Calculated properties

compound & symmetry & theory & remark & result \\
\hline
monoclinic YInAs$_4$Al$_2$N$_8$ & Cm & PET-MAD-S 1.6 (machine-learned potential) & - & unit cell volume 434.0 Å³; number of atoms in the cell 32 \\
monoclinic Sn$_2$Pt$_2$S$_7$Te & Cm & r2SCAN & - & unit cell volume (24 atoms) 558.8 Å³ \\
NaMgAs & P4/nmm & BEEF-vdW & - & unit cell volume (Z = 2) 140.2 Å³ \\
orthorhombic TaNbW$_2$ & Pmmm & PBEsol & - & unit cell volume 65.90 Å³; number of formula units Z 1 \\
hexagonal Hf$_4$InPtN$_2$ & P-6m2 & PET-OMat-S (machine-learned potential) & - & unit cell volume 129.1 Å³; number of atoms in the cell 8; volume per atom 16.14 Å³ \\
hexagonal ScAuSn & P6$_3$/mmc & r2SCAN & - & unit cell volume (6 atoms) 124.6 Å³ \\
monoclinic CDP (CsH$_2$PO$_4$) & P2$_1$/c & r2SCAN & - & unit cell volume (32 atoms) 469.1 Å³ \\
trigonal Al$_2$BN$_3$ & P3m1 & r2SCAN & - & unit cell volume (Z = 2) 107.7 Å³ \\
orthorhombic Ga$_4$As$_3$Bi & Pmm2 & SevenNet-0 (machine-learned potential) & - & unit cell volume (8 atoms) 206.4 Å³ \\
tetragonal LaAgTe$_2$ & P-42$_1$m & r2SCAN+rVV10 & - & unit cell volume (Z = 2) 265.2 Å³; volume per atom 33.15 Å³ \\
kamiokite (Fe$_2$Mo$_3$O$_8$) & - & HSE06+D3 & D3 may have made this false & unit cell volume 285.5 Å³; number of atoms in the cell 26 \\
GeBi4Te7 & P-3m1 & rVV10 & - & unit cell volume (Z = 1) 417.4 Å³; volume per atom 34.78 Å³ \\
zircon-type lutetium orthoarsenate & - & r2SCANh & - & unit cell volume 300.2 Å³; number of atoms in the cell 24 \\
tetragonal Zn$_2$BeCrN$_4$ & I-4 & r2SCAN & - & unit cell volume 161.3 Å³; number of formula units Z 2; volume per atom 10.08 Å³ \\
Zr12Sn2TcSiO32 & P1 & r2SCAN & - & unit cell volume 555.8 Å³; number of formula units Z 1 \\
tetragonal Pd$_4$Te & P-42$_1$c & HSE12 & - & unit cell volume 169.8 Å³; number of atoms in the cell 10 \\
orthorhombic Rb$_2$MnS$_3$ & Cmce & r2SCAN+rVV10 & - & unit cell volume 1407 Å³; number of atoms in the cell 48 \\
wurtzite gallium(III) phosphide & - & LDA & - & unit cell volume (4 atoms) 78.81 Å³; volume per atom 19.70 Å³ \\
monoclinic aluminium niobate (AlNbO$_4$) & P2$_1$/c & r2SCAN & - & unit cell volume (12 atoms) 124.3 Å³ \\
monoclinic NaAgBiSnO$_6$ & C2 & r2SCAN & - & unit cell volume (Z = 2) 292.8 Å³ \\
monoclinic CaPdGa & P2$_1$/c & HSE12s & - & unit cell volume 254.4 Å³; number of formula units Z 4 \\
orthorhombic tridymite (silicon dioxide) & C222$_1$ & PBE+D3(BJ) & - & unit cell volume 318.7 Å³; number of formula units Z 8 \\
orthorhombic In$_2$AlN$_3$ & Cmc2$_1$ & PET-OMAD-S (machine-learned potential) & - & unit cell volume 326.2 Å³; number of formula units Z 4 \\
tetragonal YPtZnAl$_2$ & I4mm & r2SCAN+SOC & - & unit cell volume 184.1 Å³; number of formula units Z 2 \\